Simulation summary

[r²SCAN+rVV10] FrHCl6 [C2/m, no. 12]: H 1s orbital occupancy per atom = 0.5, normalized first moment of the occupied H 1s projected density of states about the VBM = -4.98 eV, Cl 3p orbital occupancy per atom = 5.2, normalized first moment of the occupied Cl 3p projected density of states about the VBM = -1.89 eV
[r2SCAN] LiAg2InCl6 [R3]: Ag 4d orbital occupancy per atom = 9.9, normalized first moment of the occupied Ag 4d projected density of states about the VBM = -1.46 eV, In 5s orbital occupancy per atom = 0.8, normalized first moment of the occupied In 5s projected density of states about the VBM = -7.09 eV, In 5p orbital occupancy per atom = 1.4, Cl 3p orbital occupancy per atom = 5.5
[r²SCAN+U] SrGe2VO7 [C2]: Ge 4s orbital occupancy per atom = 0.5, normalized first moment of the occupied Ge 4s projected density of states about the VBM = -8.05 eV, Ge 4p orbital occupancy per atom = 1.0, normalized first moment of the occupied Ge 4p projected density of states about the VBM = -4.92 eV, V 3d orbital occupancy per atom = 2.9, normalized first moment of the occupied V 3d projected density of states about the VBM = -3.18 eV
[r2SCAN] LiAcHf2N4 [Cmcm, no. 63]: N 2p orbital occupancy per atom = 4.2, normalized first moment of the occupied N 2p projected density of states about the VBM = -2.33 eV
[r2SCAN] Ti4V2In3C3 [C2/c, no. 15]: Ti 3d orbital occupancy per atom = 2.8, Ti 3d-band center vs. E_F (occupied states) = -2.50 eV, V 3d orbital occupancy per atom = 3.8, V 3d-band center vs. E_F (occupied states) = -2.41 eV, In 5s orbital occupancy per atom = 1.1, In 5s-band center vs. E_F (occupied states) = -5.79 eV
[r2SCAN] CsRbPtF6 [P-31c, no. 163]: F 2p orbital occupancy per atom = 5.6, normalized first moment of the occupied F 2p projected density of states about the VBM = -3.20 eV
[r2SCAN] LaRu2Sn2 [I4/mmm, no. 139]: La 5d orbital occupancy per atom = 1.9, La 5d-band center vs. E_F (occupied states) = -2.25 eV, La 4f orbital occupancy per atom = 0.2, La 4f-band center vs. E_F (occupied states) = -1.52 eV, Ru 4d orbital occupancy per atom = 7.6, Ru 4d-band center vs. E_F (occupied states) = -1.78 eV
[r2SCAN] Hf6FeZn2 [P-62m, no. 189]: Hf 5d orbital occupancy per atom = 3.2, Hf 5d-band center vs. E_F (occupied states) = -1.63 eV, Fe 3d orbital occupancy per atom = 6.9, Fe 3d-band center vs. E_F (occupied states) = -2.10 eV, Zn 3d orbital occupancy per atom = 9.9, Zn 3d-band center vs. E_F (occupied states) = -7.03 eV